DFT results

According to PET-OMAD-S (machine-learned potential), MgZnO2 [P-4m2] has a conventional cell volume of 47.46 Å³ and a number of formula units Z of 1. At the r2SCAN+D3(BJ) level, Lu2OIBr [C2/m] shows a conventional cell volume of 516.0 Å³ and a number of formula units Z of 4. At the BLYP level, NdIr2 [Fd-3m] shows a conventional cell volume of 478.8 Å³ and a number of formula units Z of 8. According to PBEsol+D3, La2SiBr2 [C2/m] has a conventional cell volume (Z = 2) of 310.9 Å³ and a volume per atom of 31.09 Å³. According to MEAM (force field), CoCu [Pmmn] has a conventional cell volume of 46.70 Å³ and a number of formula units Z of 2. At the r2SCAN level, Sr2SbI [R-3m, no. 166] shows a conventional cell volume (hexagonal axes, 12 atoms) of 483.4 Å³ and a volume per atom of 40.28 Å³. At the PET-OMat-S (machine-learned potential) level, TiGeO4 [Cmmm, no. 65] shows a conventional cell volume of 123.2 Å³ and a number of formula units Z of 2. At the r2SCAN level, MgY3C [Pm-3m, no. 221] shows a conventional cell volume (Z = 1) of 124.5 Å³. At the r2SCAN+D3(BJ) level, Ga7AlTe3Se5 [P3m1, no. 156] shows a conventional cell volume of 427.0 Å³ and a number of formula units Z of 1. At the SevenNet-0 (machine-learned potential) level, In3SeS [P2/m, no. 10] shows a conventional cell volume (Z = 2) of 272.6 Å³. At the r2SCAN level, Li2Mo3Te4 [P-1, no. 2] shows a conventional cell volume (18 atoms) of 410.9 Å³ and a volume per atom of 22.83 Å³. According to GFN1-xTB (tight binding), NbSSe [P-3m1, no. 164] has a conventional cell volume of 99.47 Å³ and a number of atoms in the cell of 6. At the r2SCAN level, Nb2N3 [Pnma, no. 62] shows a conventional cell volume (20 atoms) of 199.8 Å³ and a volume per atom of 9.990 Å³. At the PBEsol level, TaPV2O10 [P4] shows a conventional cell volume of 165.7 Å³ and a number of formula units Z of 1. According to rigid-ion Morse (force field), ordered Zr0.25Ti0.75O2 [P3m1, no. 156] has a conventional cell volume (12 atoms) of 307.1 Å³. According to PBEsol, Pb2Sn2Se2TeS [Cm] has a conventional cell volume of 444.6 Å³, a number of atoms in the cell of 16 and a volume per atom of 27.79 Å³.